First-principles data

Q: What does PBE0 give for a Zn-on-In substitution in bixbyite In₂O₃?
A: The (0/-) acceptor level above the valence band is 1.18 eV.

Q: What does r2SCAN+rVV10 with HSE06 band edges give for antisite S on the Ge sublattice in Ge₃SeS₂ (P2₁/m) (Wyckoff position 2e at (0.34, 0.25, 0.83)) (remark: further charges may be stable)?
A: The (0/2-) transition level above the valence band is 0.14 eV and the (0/2-) transition level below the conduction band is 0.76 eV.

Task: estimate the HSE06 result for F on S's site in Ga2TeS2 (Cc) (site 4a at 0.19 0.09 0.61).
Answer: (+/-) transition level above the valence band 1.63 eV and (+/-) transition level below the conduction band 0.90 eV

Q: What does r2SCAN give for a N-on-S substitution paired with a Ta-on-W substitution in tungstenite (WS₂) (P6₃/mmc)?
A: The (0/-) acceptor level above the valence band is 0.17 eV and the (-/2-) double acceptor level above the valence band is 0.62 eV.

Task: estimate the r2SCAN result for a Mg-on-Hf substitution paired with an Y-on-Hf substitution in ZrHfO₄ (Pc) (alloy with ordered site occupancy) (remark: Mg_Hf–Y_Hf(-3) can rearrange into a lower defect; Mg_Hf–Y_Hf can rearrange into a lower defect).
Answer: (-/3-) transition level above the valence band 0.78 eV

Task: estimate the DD-RSH-CAM result for a missing O atom in Zr₃O₃N₂ (Cmcm) (Wyckoff position 8f (0, 0.04, 0.12)) (remark: further charges may be stable).
Answer: (2+/+) double donor level above the valence band 2.79 eV, (2+/+) double donor level below the conduction band 2.02 eV, (+/0) donor level above the valence band 3.38 eV and (+/0) donor level below the conduction band 1.44 eV

Q: What does r2SCAN+rVV10 with HSE06 band edges give for antisite Te on the Cd sublattice in ZnCdTe₂ (Cm) (on the 2a site, fractional coordinates 0, 0, 0) (remark: further charges may be stable)?
A: The (2+/+) double donor level above the valence band is 0.07 eV, the (2+/+) double donor level below the conduction band is 1.77 eV, the (+/0) donor level above the valence band is 0.34 eV, the (+/0) donor level below the conduction band is 1.50 eV, the (0/2-) transition level above the valence band is 1.27 eV and the (0/2-) transition level below the conduction band is 0.57 eV.

Task: estimate the r2SCAN with HSE06 band edges result for Li on Mg's site in SrMgP3O2N5 (P21/c) (remark: further charges may be stable).
Answer: (0/-) acceptor level above the valence band 0.98 eV and (0/-) acceptor level below the conduction band 4.63 eV